First-principles data

rev-vdW-DF2 predicts that rhombohedral Sb2Po2Se (R-3m, #166) has a cell volume V (hexagonal axes, 15 atoms) of 488.6 Å³.